Calculated properties

- Mo0.25W0.75Te2 on ZrS2: r²SCAN+rVV10 (remark: unreliable, as it has next to no gap) binding energy Eb 15.91 meV/Å^2, interlayer distance 3.589 Å, interfacial dipole shift -0.298 eV
- MoxW1−xS2 (x = 0.75)/PtS2 heterobilayer: r²SCAN+rVV10 binding energy Eb 16.1 meV/Å^2, interlayer distance 3.39 Å, interfacial dipole shift -0.00560 eV
- PtSTe on PtTeSe: r²SCAN+rVV10 binding energy Eb 15.22 meV/Å^2, interlayer distance 3.576 Å, interfacial dipole shift -0.321 eV
- MoSeTe/HfS2 heterobilayer: r²SCAN+rVV10 (remark: unreliable, as it has next to no gap) binding energy Eb 15.88 meV/Å^2, interlayer distance 3.623 Å, interfacial dipole shift -0.194 eV